According to DFT-r2SCAN, monoclinic Zn4Pt2Ba3 [C2/m, No. 12] has a free-carrier plasma frequency of 3.72 eV, a root-mean-square Fermi velocity of 4.47 ×10⁵ m/s, a ρ0λ product of 17.9 ×10⁻¹⁶ Ω m², a smallest intraband plasma frequency of 3.19 eV, a largest intraband plasma frequency of 4.08 eV and a best-axis ρλ of 16.0 ×10⁻¹⁶ Ω m².

According to DFT-r2SCAN, trigonal Hg2LiRb3F9 [P-3m1, No. 164] has a free-carrier plasma frequency of 0.87 eV, a root-mean-square Fermi velocity of 1.77 ×10⁵ m/s, a ρ0λ product of 122 ×10⁻¹⁶ Ω m², a smallest intraband plasma frequency of 0.49 eV, a largest intraband plasma frequency of 1.01 eV and a best-axis ρλ of 93.7 ×10⁻¹⁶ Ω m².

According to DFT-r2SCAN, cubic Cu4RhCa [F-43m, No. 216] has a free-carrier plasma frequency of 3.48 eV, a root-mean-square Fermi velocity of 4.03 ×10⁵ m/s and a ρ0λ product of 16.6 ×10⁻¹⁶ Ω m².

At the DFT-r2SCAN level, orthorhombic Hf2BC [Cmcm, No. 63] shows a free-carrier plasma frequency of 4.07 eV, a root-mean-square Fermi velocity of 5.44 ×10⁵ m/s, a ρ0λ product of 16.7 ×10⁻¹⁶ Ω m², a smallest intraband plasma frequency of 3.23 eV, a largest intraband plasma frequency of 5.09 eV and a best-axis ρλ of 10.9 ×10⁻¹⁶ Ω m².